We ran r2SCAN on CaAlSn (No. 194) and found that its imaginary part of the dielectric constant due to interband transitions at 0.5 eV is 1.2, its imaginary part of the dielectric constant due to interband transitions at 0.75 eV is 1.1, its imaginary part of the dielectric constant due to interband transitions at 1 eV is 4.7, its imaginary part of the dielectric constant due to interband transitions at 1.25 eV is 8.0, its imaginary part of the dielectric constant due to interband transitions at 1.5 eV is 14 and its imaginary part of the dielectric constant due to interband transitions at 2 eV is 29.

When CaCuAl2 (Cmcm) is calculated with r2SCAN, the imaginary part of the dielectric constant due to interband transitions at 3 eV is 15 and the imaginary part of the dielectric constant due to interband transitions at 5 eV is 4.8.

When Ca3Ag4Sn2 (No. 12) is calculated with r2SCAN, the imaginary part of the dielectric constant due to interband transitions at 3 eV is 5.9 and the imaginary part of the dielectric constant due to interband transitions at 5 eV is 5.0.

When Au4Ga2Sn (No. 166) is calculated with r2SCAN, the imaginary part of the dielectric constant due to interband transitions at 3 eV is 5.9 and the imaginary part of the dielectric constant due to interband transitions at 5 eV is 3.5.

We ran r2SCAN+rVV10 on Sn2Ge4Te7 (No. 166) and found that its imaginary part of the dielectric constant due to interband transitions at 3 eV is 24 and its imaginary part of the dielectric constant due to interband transitions at 5 eV is 4.7.

We ran r2SCAN on Ca2Au9Bi (R-3m) and found that its imaginary part of the dielectric constant due to interband transitions at 3 eV is 9.5 and its imaginary part of the dielectric constant due to interband transitions at 5 eV is 5.5.

We ran r2SCAN on NbV5Mo6 (No. 71) and found that its imaginary part of the dielectric constant due to interband transitions at 0.5 eV is 72, its imaginary part of the dielectric constant due to interband transitions at 0.75 eV is 40, its imaginary part of the dielectric constant due to interband transitions at 1 eV is 31, its imaginary part of the dielectric constant due to interband transitions at 1.25 eV is 30, its imaginary part of the dielectric constant due to interband transitions at 1.5 eV is 30 and its imaginary part of the dielectric constant due to interband transitions at 2 eV is 27.

We ran r2SCAN on Ca2PtCu3Al4 (No. 115) and found that its imaginary part of the dielectric constant due to interband transitions at 3 eV is 4.9 and its imaginary part of the dielectric constant due to interband transitions at 5 eV is 5.5.